{"formula": "Rb3LaCe2Se6", "sg": "C2/m", "xc": "r²SCAN+rVV10", "energy above hull [meV/atom]": 0.0, "cohesive energy [eV/atom]": 4.68, "density [g/cm³]": 4.80}
{"formula": "Ce4ThO10", "sg": "I4/m", "xc": "r²SCAN", "energy above hull [meV/atom]": 5, "cohesive energy [eV/atom]": 7.16, "density [g/cm³]": 7.72, "formation energy with spin-orbit coupling [eV/atom]": -3.813}
{"formula": "K3InBr4", "sg": "I4/mmm", "xc": "r²SCAN+rVV10", "energy above hull [meV/atom]": 17, "cohesive energy [eV/atom]": 3.07, "density [g/cm³]": 3.27}
{"formula": "C12H16K2N12O16Zn", "sg": "C2/m", "xc": "r²SCAN+rVV10", "energy above hull [meV/atom]": 0.0, "cohesive energy [eV/atom]": 4.90, "density [g/cm³]": 2.17}
{"formula": "YbSbO4", "sg": "P-1", "xc": "r²SCAN", "energy above hull [meV/atom]": 0.0, "cohesive energy [eV/atom]": 5.10, "density [g/cm³]": 8.16, "formation energy with spin-orbit coupling [eV/atom]": -2.452}
{"formula": "C14H26CuO20S2", "sg": "P-1", "xc": "r²SCAN+rVV10", "energy above hull [meV/atom]": 116, "cohesive energy [eV/atom]": 4.53, "density [g/cm³]": 1.86}
{"formula": "Tl2AgNpCl8", "sg": "P2/m", "xc": "r²SCAN+U", "energy above hull [meV/atom]": 81, "density [g/cm³]": 4.55}
{"formula": "Rb2CeAg2S4", "sg": "C2/m", "xc": "r²SCAN+rVV10", "energy above hull [meV/atom]": 0.0, "cohesive energy [eV/atom]": 4.05, "density [g/cm³]": 4.77}
{"formula": "BaV2TeO8", "sg": "P21/c", "xc": "r²SCAN", "energy above hull [meV/atom]": 3, "cohesive energy [eV/atom]": 5.43, "density [g/cm³]": 4.55, "formation energy with spin-orbit coupling [eV/atom]": -2.397}
{"formula": "SrCuAlS3", "sg": "P21/m", "xc": "r²SCAN", "energy above hull [meV/atom]": 103, "cohesive energy [eV/atom]": 4.39, "density [g/cm³]": 3.91}
{"formula": "CsPbAsBr6", "sg": "P312", "xc": "r²SCAN+rVV10", "energy above hull [meV/atom]": 99, "cohesive energy [eV/atom]": 2.73, "density [g/cm³]": 4.07, "formation energy with spin-orbit coupling [eV/atom]": -0.934}
{"formula": "C14H10S5", "sg": "P-1", "xc": "r²SCAN+rVV10", "energy above hull [meV/atom]": 188, "cohesive energy [eV/atom]": 4.98, "density [g/cm³]": 1.66}
{"formula": "Na2MnGa2O6", "sg": "C2/m", "xc": "r²SCAN+U", "energy above hull [meV/atom]": 2, "density [g/cm³]": 4.64}
{"formula": "Mg2SiSe4", "sg": "I-42m", "xc": "r²SCAN+rVV10", "energy above hull [meV/atom]": 53, "cohesive energy [eV/atom]": 3.78, "density [g/cm³]": 3.51}
{"formula": "MnSO4", "sg": "Pnma", "xc": "r²SCAN+U", "energy above hull [meV/atom]": 0.0, "density [g/cm³]": 3.36, "lab value": "MnSO4 (α, Cmcm): density = 3.46 g/cm³ (X-ray density, from lattice constants)"}
{"formula": "LiMnV(PO4)3", "sg": "P-1", "xc": "r²SCAN+U", "energy above hull [meV/atom]": 44, "density [g/cm³]": 3.01}